At the r²SCAN+rVV10 level, Ag3InBr8 (space group C2/m) shows a mean Bader charge (Ag) of 0.62 e, a mean Bader charge (In) of 1.52 e and a mean Bader charge (Br) of -0.42 e.

According to r2SCAN meta-GGA, YRhIr2B (space group P4/mmm) has a mean Bader charge (Y) of 1.80 e, a mean Bader charge (Rh) of -0.37 e, a mean Bader charge (Ir) of -0.71 e and a mean Bader charge (B) of 0.00 e.